Q: What does r²SCAN give for Hf5ZrN5 (C2/m)?
A: The compression modulus is 247 GPa.

Q: What does r²SCAN+rVV10 give for ScTi2Co3 (P4/mmm)?
A: The ΔHf is -0.39 eV/atom.

Task: estimate the GGA-PBEsol result for Cd5SnS5Te (P3m1) (cell parameters taken from Pb5SnS5Te).
Answer: wavenumber of the lowest-lying optical phonon at the Brillouin zone centre (negative if imaginary) -30.70 1/cm

Q: What does r²SCAN+rVV10 give for tetragonal chromium dioxide (100) grown on cubic ScPt3(100)?
A: The work of separation W_sep is 3.15 J/m^2, the minimum distance across the interface d_min is 1.97 Å and the work function of CrO2 minus that of ScPt3 is 1.87 eV.

Q: What does HSE give for La2AsSb (P6_3/mmc)?
A: The mean density of states in a window of roughly ±0.4 eV centred on EF is 0.107 states/eV per atom.

Task: estimate the PBEsol + spin-orbit coupling result for Pt2Sn3 (P6_3/mmc).
Answer: electron-phonon interaction constant λel-ph 0.40, percentage of the electron-phonon coupling constant λ from the three lowest branches 34 %, superconducting transition temperature 0.15 K, Tc (anisotropic) 0.18 K, McMillan Tc 0.18 K and Tc (Allen-Dynes) 0.18 K

Task: estimate the r²SCAN with HSE06 band edges result for Si-site As (AsSi) in magnesium silicon phosphide (MgSiP2) (Pna2_1) (optimal growth conditions for forming the defect).
Answer: ΔEf(q = +1) with the Fermi energy at the VBM 0.08 eV, ΔEf(q = 0) with the Fermi energy at the VBM 1.57 eV and ΔEf(q = -1) with the Fermi energy at the VBM 3.48 eV

Task: estimate the HSE result for the (100) surface of Ba2LaAlTe5 (Cmc21) (ending in half a plane of Ba2LaAlTe5 over Ba2LaAlTe5, from the bulk band edges).
Answer: surface ionization potential 4.88 eV

Q: What does r²SCAN give for Sc3NbCo4 (I4/mmm)?
A: The Bader volume averaged over Sc sites is 10.5 Å3, the Bader volume averaged over Nb sites is 15.5 Å3 and the Bader volume averaged over Co sites is 18.7 Å3.

Task: estimate the r²SCAN with HSE06 band edges result for an Al-site vacancy (VAl) in Ca4Al2Si2O11 (C2) (remark: further charges may be stable).
Answer: number of unpaired electrons per defect of charge +2 1, number of unpaired electrons per defect of charge +1 0.00, number of unpaired electrons per defect of charge -2 1 and number of unpaired electrons per defect of charge -3 0.00

Q: What does r²SCAN give for magnesium indium oxide (MgIn2O4) (Pnma) (remark: without LO-TO splitting)?
A: The top zone-centre optical mode is 700 1/cm.

Q: What does r²SCAN+SOC give for P substituting for S (site 1 of 2) in La4PtSeS2 (P2/m) (1 in 8) (remark: doubtful: it includes the strain energy of another functional's geometry)?
A: The substitution energy is 1.22 eV.

Q: What does r²SCAN give for YNi2Al2 (I4/mmm)?
A: The CIELAB lightness L* is 81, the colour parameter a* is -1, the b* (CIELAB color) is 13 and the metric chroma C*ab is 13.

Task: estimate the r²SCAN result for SrAuIn4 (Pmma).
Answer: Im ε_inter at ħω = 3 eV 9.8 and Im ε_inter at ħω = 5 eV 2.8

Task: estimate the r²SCAN result for Sc3S2 (R-3m).
Answer: one-dimensional r.m.s. amplitude of vibration of scandium atoms at 298 K 0.086 Å and one-dimensional r.m.s. amplitude of vibration of sulfur atoms at 298 K 0.077 Å

Q: What does BEEF-vdW give for Cd3SeTe2 (I4/mmm) (at p = 3 GPa)?
A: The mean density of states in a window of roughly ±0.2 eV centred on EF is 0.380 states/eV per atom.